formula & symmetry & case & expt. & theory & remark & result \\
\hline
LaIrBr & P$\bar{3}$m1 & - & - & r2SCAN+rVV10 & - & energy above the convex hull 12 meV per atom; energy of cohesion 5.89 eV per atom; electronic DOS g(E$_{F}$) 0.23 per eV per atom; unenhanced Sommerfeld coefficient γ 1.62 mJ/(mol K²); theoretical density 7.89 g/cm³; formation enthalpy with spin-orbit coupling -1.449 eV per atom \\
TaRhPt2 & I4/mmm & - & - & DFT (r2SCAN) & - & energy above the convex hull 38 meV per atom; energy of cohesion 6.90 eV per atom; electronic DOS g(E$_{F}$) 0.56 per eV per atom; unenhanced Sommerfeld coefficient γ 5.24 mJ/(mol K²); theoretical density 18.42 g/cm³; formation enthalpy with spin-orbit coupling -0.710 eV per atom \\
BaGdFe2O5 & Pmma & - & - & r2SCAN+U & - & C$_{V}$,m at 50 K 38.7 J/(mol K); C$_{V}$,m at 100 K 91.8 J/(mol K); C$_{V}$,m at 200 K 157.5 J/(mol K); C$_{V}$,m at 298 K 187.2 J/(mol K); C$_{V}$,m at 600 K 213.3 J/(mol K); C$_{V}$,m at 1000 K 220.5 J/(mol K) \\
V$_{2}$Ta$_{4}$C$_{3}$N$_{3}$ & P3m1 & constrained to the V$_{2}$W$_{4}$C$_{3}$N$_{3}$ lattice & - & PBEsol+DMFT & - & γ 19.40 mJ/(mol K²) \\
FeRh8 & I4/mmm & - & - & DFT (r2SCAN) & - & energy above the convex hull 35 meV per atom; energy of cohesion 5.38 eV per atom; electronic DOS g(E$_{F}$) 1.24 per eV per atom; unenhanced Sommerfeld coefficient γ 26.28 mJ/(mol K²); theoretical density 11.92 g/cm³ \\
Y$_{6}$Rh$_{2}$AsTe$_{3}$ & C2/m & - & - & r2SCAN+rVV10 & - & energy above the convex hull 89 meV per atom; energy of cohesion 5.35 eV per atom; electronic DOS g(E$_{F}$) 0.56 per eV per atom; unenhanced Sommerfeld coefficient γ 15.8 mJ/(mol K²); theoretical density 6.26 g/cm³; formation enthalpy with spin-orbit coupling -1.326 eV per atom \\
MgIn$_{2}$GeN$_{4}$ & I$\bar{4}$2m & - & - & DFT (r2SCAN) & - & lowest Γ-point phonon frequency excluding acoustic modes (imaginary reported as negative) 142.7 1/cm; orientation-averaged linear thermal expansion coefficient α$_{L}$(300 K) 3.932 10⁻⁶/K; thermodynamic Grüneisen parameter γ$_{th}$ at 300 K 0.788; isobaric heat capacity at 300 K 147.12 J/(mol K); entropy at 298.15 K 146.88 J/(mol K) \\
CaRh3O4 & Pm-3n & - & - & DFT (r2SCAN) & - & energy above the convex hull 39 meV per atom; energy of cohesion 5.14 eV per atom; electronic DOS g(E$_{F}$) 0.52 per eV per atom; unenhanced Sommerfeld coefficient γ 9.76 mJ/(mol K²); theoretical density 7.46 g/cm³ \\
MgFe$_{3}$B$_{4}$ & Cmcm & - & - & DFT (r2SCAN) & - & energy above the convex hull 155 meV per atom; energy of cohesion 5.14 eV per atom; electronic DOS g(E$_{F}$) 0.27 per eV per atom; unenhanced Sommerfeld coefficient γ 5.04 mJ/(mol K²); theoretical density 5.56 g/cm³ \\
MgNiAl$_{4}$ & Pmma & - & - & DFT (r2SCAN) & - & energy above the convex hull 0.0 meV per atom; energy of cohesion 3.74 eV per atom; electronic DOS g(E$_{F}$) 0.28 per eV per atom; unenhanced Sommerfeld coefficient γ 3.90 mJ/(mol K²); theoretical density 3.27 g/cm³ \\
Ag$_{2}$PdPt$_{3}$S$_{8}$ & P2/m & - & - & DFT (r2SCAN) & - & C$_{V}$,m at 50 K 83 J/(mol K); C$_{V}$,m at 100 K 171 J/(mol K); C$_{V}$,m at 200 K 276 J/(mol K); C$_{V}$,m at 298 K 312 J/(mol K); C$_{V}$,m at 600 K 339 J/(mol K); C$_{V}$,m at 1000 K 346 J/(mol K) \\
PdAuIn & I4mm & - & - & DFT (r2SCAN) & - & energy above the convex hull 55 meV per atom; energy of cohesion 3.66 eV per atom; electronic DOS g(E$_{F}$) 0.33 per eV per atom; unenhanced Sommerfeld coefficient γ 2.34 mJ/(mol K²); theoretical density 13.12 g/cm³; formation enthalpy with spin-orbit coupling -0.357 eV per atom \\
SiC$_{1.174}$ glass (2.572 g/cc) & - & - & - & r2SCAN+rVV10 & a learned potential made the glass; the glass is under strong stress & vibrational entropy S$_{vib}$ at 300 K 1.30 k_B per atom; zero-point vibrational energy 99.1 meV per atom \\
Sc$_{3}$Ge & P4$_{2}$/n & - & - & DFT (r2SCAN) & - & energy above the convex hull 41 meV per atom; energy of cohesion 4.56 eV per atom; electronic DOS g(E$_{F}$) 0.93 per eV per atom; unenhanced Sommerfeld coefficient γ 8.76 mJ/(mol K²); theoretical density 3.93 g/cm³ \\
Ni9IrPt2 & P4/mmm & - & - & DFT (r2SCAN) & - & energy above the convex hull 12 meV per atom; energy of cohesion 5.08 eV per atom; electronic DOS g(E$_{F}$) 1.20 per eV per atom; unenhanced Sommerfeld coefficient γ 34.1 mJ/(mol K²); theoretical density 13 g/cm³; formation enthalpy with spin-orbit coupling -0.052 eV per atom \\
Sr$_{3}$Ag$_{2}$Ge$_{3}$ & Cmcm & - & - & DFT (r2SCAN) & - & energy above the convex hull 28 meV per atom; energy of cohesion 3.38 eV per atom; electronic DOS g(E$_{F}$) 0.44 per eV per atom; unenhanced Sommerfeld coefficient γ 8.40 mJ/(mol K²); theoretical density 5.50 g/cm³ \\
InGaPAs & Pmm2 & - & - & DFT-PBEsol & - & lowest Γ-point phonon frequency excluding acoustic modes (imaginary reported as negative) 67.58 1/cm; orientation-averaged linear thermal expansion coefficient α$_{L}$(300 K) 5.236 10⁻⁶/K; thermodynamic Grüneisen parameter γ$_{th}$ at 300 K 0.668; isobaric heat capacity at 300 K 92.08 J/(mol K); entropy at 298.15 K 131.68 J/(mol K) \\
FePtSbO$_{6}$ & P$\bar{3}$1c & - & - & r2SCAN+U & - & lattice vibrational entropy at 50 K 7.2 J/(mol K); lattice vibrational entropy at 100 K 30.6 J/(mol K); lattice vibrational entropy at 200 K 91.8 J/(mol K); lattice vibrational entropy at 298 K 148.5 J/(mol K); lattice vibrational entropy at 600 K 279.9 J/(mol K); lattice vibrational entropy at 1000 K 387.9 J/(mol K) \\
CoPd$_{2}$InSb & P$\bar{6}$m2 & - & - & PBEsol+DMFT & - & γ 14.565 mJ/(mol K²) \\
Na$_{3}$SrEu$_{2}$Sb$_{3}$ & Amm2 & - & - & r2SCAN+rVV10 & - & energy above the convex hull 1 meV per atom; energy of cohesion 3.05 eV per atom; electronic DOS g(E$_{F}$) 0.014 per eV per atom; unenhanced Sommerfeld coefficient γ 0.27 mJ/(mol K²); theoretical density 4.99 g/cm³; formation enthalpy with spin-orbit coupling -0.994 eV per atom \\
tricopper arsenide (Cu3As) & Pmmn & - & Cu3As (domeykite, I-43d): heat capacity 102 J/(mol K) & r2SCAN, quasi-harmonic to first order, at constant pressure, with the electrons' part, if any & - & heat capacity at constant pressure at 300 K (r2SCAN) 102.8 J/(mol K) \\
Ti$_{4}$GeN$_{3}$ & P6$_{3}$/mmc & element: Ge & - & r2SCAN, harmonic & - & upper-to-lower edge frequency ratio of the lowest phonon band gap (r2SCAN, 1 if no gap) 1.38; r2SCAN ZPE 65.6 meV per atom; lattice vibrational entropy (r2SCAN, T = 298 K) 144.8 J/(mol K); average vibrational frequency of Ge (r2SCAN) 154 1/cm; germanium mean force constant ⟨F⟩ calculated with r2SCAN 119 N/m; single-axis r.m.s. atomic displacement √⟨u²⟩ of Ge at T = 0 K (r2SCAN meta-GGA) 0.0419 Å \\
LiTbO$_{2}$ & Pnma & - & - & DFT (r2SCAN) & - & lattice vibrational entropy at 50 K 5.6 J/(mol K); lattice vibrational entropy at 100 K 19.2 J/(mol K); lattice vibrational entropy at 200 K 51.6 J/(mol K); lattice vibrational entropy at 298 K 80.0 J/(mol K); lattice vibrational entropy at 600 K 141.2 J/(mol K); lattice vibrational entropy at 1000 K 190.0 J/(mol K) \\
Zr$_{2}$TiCo$_{6}$Sn$_{3}$ & Immm & - & - & PBEsol+DMFT & - & γ 85.12 mJ/(mol K²) \\